With r2SCAN+rVV10, we obtain for BaSr3SiI4 (C2/m) a total spin moment of 0.00 μB/formula unit.
With r2SCAN, we obtain for O8 Rb2 V2 Zr1 (P-3, no. 147) a total spin moment of 0.00 μB/formula unit.
With r2SCAN, we obtain for Ba5La (P2/m) a magnetic moment of 0.00 μB per formula unit.
Calculations on Cu1 Te3 Th1 Tl1 (Cmcm, no. 63) with r2SCAN+rVV10 yield a net magnetic moment of 0.00 μB per formula unit.
With r2SCAN, we obtain for ZrNb2WO4(AsO4)4 (P4) a total spin moment of 0.00 μB/formula unit.
Calculations on Al1 Cu4 O8 V1 (P2/m, no. 10) with RPBE yield a total spin moment per formula unit of 0.00 μB.
Calculations on Ag3Zn8GaAl4Te16 (P-4m2) with HSEsol yield a total spin moment of 0.00 μB/formula unit.
With optB88-vdW, we obtain for As1 Fe3 Pt3 Sb2 (P-6, no. 174) (remark: another spin order may be lower) a total spin moment of 7.86 μB/formula unit.
Calculations on Al1 Be1 O4 V1 (Pnma, no. 62) with r2SCAN yield a magnetic moment of 0.00 μB per formula unit.
With r2SCAN0, we obtain for H4 Na2 Ni1 O10 Se2 (P-1, no. 2) (remark: other calculations of this phase find no net moment) a magnetic moment per formula unit of 2.00 μB.
With PBE, we obtain for Be15 Co8 Hf6 (Fm-3m, no. 225) a total magnetic moment of 0.00 μB/formula unit.
With r2SCAN+D4, we obtain for LiOH·2H₂O (P4mm, no. 99) a total spin moment of 0.00 μB/formula unit.